r2SCAN+rVV10 gives monoclinic Na₄MgWO₆ (sodium magnesium tungsten oxide) (#15) a density of 4.94 g/cm³, an energy above competing phases of 12 meV/atom and a cohesive energy of 4.98 eV/atom.
r2SCAN+rVV10 predicts that BiSc2F3 (P2/m) has a density of 4.97 g/cm³, an energy above competing phases of 44 meV/atom, a cohesive energy of 5.37 eV/atom and a states at Fermi level of 0.06 per eV per atom.
r²SCAN predicts that monoclinic Y₂HfO₅ (yttrium hafnium oxide) (#15) has a density of 6.65 g/cm³, an energy above competing phases of 79 meV/atom and a cohesive energy of 7.40 eV/atom.
r²SCAN gives Ge3Te4 (R3m) a density of 5.52 g/cm³, an energy above competing phases of 80 meV/atom, a cohesive energy of 2.94 eV/atom and a states at Fermi level of 0.36 per eV per atom.
r2SCAN+rVV10 predicts that AlHfON glass (34.7 at.% Al, 7.1 at.% Hf, 41.9 at.% O and 16.3 at.% N) (remark: a learned potential made the glass) has a density of 4.616 g/cm³, a Young's modulus of 181.501 GPa, a mean coordination of the cations of 4.659, a mean bond length of 1.900 Å and a formation energy of -2.723 eV/atom.
r2SCAN+rVV10 gives amorphous Hf70Si30 oxide (remark: a learned potential made the glass) a density of 7.177 g/cm³, a Young's modulus of 124.731 GPa, a mean coordination of the cations of 5.620, a mean bond length of 1.999 Å and a formation energy of -3.475 eV/atom.
r²SCAN gives hexagonal TaHf₂C₂N (#194) a density of 13.61 g/cm³, an energy above competing phases of -39 meV/atom, a cohesive energy of 8.10 eV/atom and a states at Fermi level of 0.01 per eV per atom.